AgAu3Ga2 (C2/c); DFT-r2SCAN; Ag 4d orbital occupancy per atom 9.9; silver 4d band centre (filled states only, Fermi level at zero) -4.64 eV; Au 5d orbital occupancy per atom 9.6; gold 5d band centre (filled states only, Fermi level at zero) -4.93 eV; Ga 4s orbital occupancy per atom 1.3; gallium 4s band centre (filled states only, Fermi level at zero) -6.67 eV
phase Pi (Al3Si2O7(OH)3); DFT-r2SCAN; bulk modulus 138 GPa
Na5Nd4Si4O16F (I-4), O vacancy, site 8g at 0.05 0.18 0.22; DFT-HSE06 (remark: further charges may be stable; 4f levels left out); ε(+2/0) − E_v 3.79 eV; E_c − ε(+2/0) 2.54 eV
LiPuHfS4 (Imma); DFT-r2SCAN; average volume per atom 23.9 Å^3/atom
Nd3SiN (Pm-3m); LDA+U; calculated bandgap 0.00 eV
K5SbO4F2 (Amm2); DFT-r2SCAN; average volume per atom 20.1 Å^3/atom
Pd8Sb3 (R-3c); DFT-r2SCAN; elastic shear modulus 35 GPa; Young's modulus 98 GPa
Sr3SbN (P63/mmc), holes; HSE06 + spin-orbit coupling; 900 K Seebeck coefficient when doped to 1e+18 carriers per cubic centimeter 505 μV/K; 900 K Seebeck coefficient when doped to 1e+19 carriers per cubic centimeter 312 μV/K; 900 K Seebeck coefficient when doped to 1e+20 carriers per cubic centimeter 154 μV/K; 900 K Seebeck coefficient when doped to 1e+21 carriers per cubic centimeter 67 μV/K